{"compound": "CuNbF6", "space_group": "Fm-3m", "method": "r2SCAN + SOC", "remark": "The undoped crystal's own electrons and holes change the coefficient by 10 μV/K or more up to 10¹⁹ per cm³ at 600 K and up to 10²⁰ at 900 K, and the second set's often at heavier doping and lower temperature too. Those values hang on the gap, and on giving electrons and holes the same relaxation time. r2SCAN usually makes a gap too narrow. HSE06 gives these bands a gap of 1.89 eV", "ratio of electrical conductivity to relaxation time at 300 K without doping [×10¹⁸ per Ω m s]": 6.7e-05, "ratio of electrical conductivity to relaxation time at 600 K without doping [×10¹⁸ per Ω m s]": 0.062, "ratio of electrical conductivity to relaxation time at 900 K without doping [×10¹⁸ per Ω m s]": 0.57}
{"compound": "monoclinic Ta2NiSe7", "space_group": "C2/m", "method": "r2SCAN + SOC", "remark": "The undoped crystal's own electrons and holes change the coefficient by 10 μV/K or more up to 10²⁰ per cm³ at 300 K, up to 10²¹ at 600 K and up to 10²¹ at 900 K, and the second set's often at heavier doping and lower temperature too. Those values, of which some even have their sign reversed, hang on the overlap, and on giving electrons and holes the same relaxation time. r2SCAN can close a real gap. HSE06 gives these bands no gap", "relaxation-time-normalized conductivity at 300 K (undoped, third-highest principal value) [×10¹⁸ per Ω m s]": 7.4, "relaxation-time-normalized conductivity at 600 K (undoped, third-highest principal value) [×10¹⁸ per Ω m s]": 6.6, "relaxation-time-normalized conductivity at 900 K (undoped, third-highest principal value) [×10¹⁸ per Ω m s]": 6.2}
{"compound": "tetragonal RhAsO4", "space_group": "I41md", "method": "r2SCAN + SOC", "remark": "The undoped crystal's own electrons and holes change the coefficient by 10 μV/K or more up to 10¹⁹ per cm³ at 300 K, up to 10²⁰ at 600 K and up to 10²¹ at 900 K, and the second set's often at heavier doping and lower temperature too. Those values, of which some even have their sign reversed, hang on the gap, and on giving electrons and holes the same relaxation time. r2SCAN usually makes a gap too narrow. HSE06 gives these bands a gap of 1.50 eV", "ratio of a-axis electrical conductivity to relaxation time at 300 K without doping [×10¹⁸ per Ω m s]": 0.028, "ratio of a-axis electrical conductivity to relaxation time at 600 K without doping [×10¹⁸ per Ω m s]": 0.99, "ratio of a-axis electrical conductivity to relaxation time at 900 K without doping [×10¹⁸ per Ω m s]": 3.9, "undoped electrical conductivity over relaxation time along the c axis at 300 K [×10¹⁸ per Ω m s]": 0.010, "undoped electrical conductivity over relaxation time along the c axis at 600 K [×10¹⁸ per Ω m s]": 0.37, "undoped electrical conductivity over relaxation time along the c axis at 900 K [×10¹⁸ per Ω m s]": 1.5}
{"compound": "SrGaAs", "space_group": "Pnma", "method": "r2SCAN + SOC", "remark": "The undoped crystal's own electrons and holes change the coefficient by 10 μV/K or more up to 10²⁰ per cm³ at 300 K, up to 10²⁰ at 600 K and up to 10²⁰ at 900 K, and the second set's often at heavier doping and lower temperature too. Those values hang on the overlap, and on giving electrons and holes the same relaxation time. r2SCAN can close a real gap. HSE06 gives these bands no gap", "ratio of electrical conductivity to relaxation time at 300 K without doping [×10¹⁸ per Ω m s]": 15, "ratio of electrical conductivity to relaxation time at 600 K without doping [×10¹⁸ per Ω m s]": 21, "ratio of electrical conductivity to relaxation time at 900 K without doping [×10¹⁸ per Ω m s]": 28}
{"compound": "orthorhombic LaTiAsO2", "space_group": "Cmcm", "method": "HSE06 + SOC", "ratio of a-axis electrical conductivity to relaxation time at 300 K without doping [×10¹⁸ per Ω m s]": 1.2, "ratio of a-axis electrical conductivity to relaxation time at 600 K without doping [×10¹⁸ per Ω m s]": 4.6, "ratio of a-axis electrical conductivity to relaxation time at 900 K without doping [×10¹⁸ per Ω m s]": 9.6, "intrinsic σ/τ along b at 300 K [×10¹⁸ per Ω m s]": 0.043, "intrinsic σ/τ along b at 600 K [×10¹⁸ per Ω m s]": 0.13, "intrinsic σ/τ along b at 900 K [×10¹⁸ per Ω m s]": 0.22}
{"compound": "tetragonal aluminum antimonide", "space_group": "P42/mnm", "method": "HSE06 + SOC", "ratio of electrical conductivity to relaxation time at 600 K without doping [×10¹⁸ per Ω m s]": 6.4e-05, "ratio of electrical conductivity to relaxation time at 900 K without doping [×10¹⁸ per Ω m s]": 0.0049}